Calculated properties

Crystal  Symmetry  Method  Remark  Formation energy from the elements [eV/atom]  observed
monoclinic Lu2Hf3  P21/m  r2SCAN  -  0.1  -
cubic ScMgCu2  Fm-3m  r2SCAN  -  -0.2  -
monoclinic V3Mo6Cr2  C2/m  r2SCAN  -  0.0  -
gamma-Ca2SiO4  Pnma  LDA  doubtful: it includes the strain energy of another functional's geometry  -3.6  formation enthalpy -3.339 eV/atom (γ, single crystal, 298 K)
Ag3Tl3Te5Se  Cm  r2SCAN+SOC  doubtful: it includes the strain energy of another functional's geometry  -0.1  -
triclinic C12H12Cl4N2O2U  P-1  r2SCAN+rVV10  -  -0.5  -
tetragonal ZrTiAg  I4mm  r2SCAN  -  -0.1  -
orthorhombic Hf4PdGe4  Pnma  r2SCAN  -  -0.7  -
monoclinic RbCrIO6  C2  r2SCAN  -  -1.3  -
Ga2Ti2O7  P21/c  r2SCAN  -  -2.7  -
triclinic Cs2CaPu3O12  P-1  r2SCAN  -  -2.6  -
hexagonal La3IrIn5  P-62m  r2SCAN  -  -0.7  -
hexagonal Fe3Sb2  P63/mmc  r2SCAN+rVV10  -  0.1  -
CaCe2S2F4  I4/mmm  r2SCAN  -  -3.7  -
tetragonal Ta2MnFeRu4  I4/mmm  HSE06  -  -0.5  -
rhombohedral La6RuIr2Au  R3  r2SCAN  -  -0.6  -